1. HgFeLa2O6 in R-3: DFT-r2SCAN unit-cell volume (hexagonal axes) 405.8 Å³, number of formula units Z 3
2. AlZr6As2 in P-62m: DFT-r2SCAN conventional cell volume (Z = 1) 183.4 Å³
3. Ag2AuTe2 in C2/m: PET-OMat-S (machine-learned potential) unit-cell volume 506.6 Å³, number of atoms in the cell 20, volume per atom 25.33 Å³
4. Td-WTe2: rVV10 cell volume V 326.9 Å³, number of formula units Z 4
5. HfRhAg2O5 in P2_1: DFT-r2SCAN conventional cell volume 924.5 Å³, number of atoms in the cell 72
6. Ga2Al3PSb4 in C2: DFT-PBEsol (remark: doubtful: it relaxed to a cell whose proportions differ from the given one's by over 8%) unit cell volume (20 atoms) 542.3 Å³
7. InCuY2 in P4/mmm: DFT-PBEsol unit cell volume (4 atoms) 91.40 Å³, volume per atom 22.85 Å³
8. Ti3Se4 in C2/m: PET-OMat-S (machine-learned potential) cell volume V (Z = 2) 277.6 Å³, volume per atom 19.83 Å³
9. HfNbGaC in P-3m1: HISS cell volume V 120.9 Å³, number of formula units Z 2
10. Cs3BAsP in Cc: DFT-HSE06 conventional cell volume 931.7 Å³, number of atoms in the cell 24
11. PbSiGe18 in Pm: PET-MAD-S 1.6 (machine-learned potential) volume of the unit cell (20 atoms) 473.7 Å³
12. IrTi7 in Fm-3m: PET-OMAD-S (machine-learned potential) unit cell volume 508.7 Å³, number of formula units Z 4, volume per atom 15.90 Å³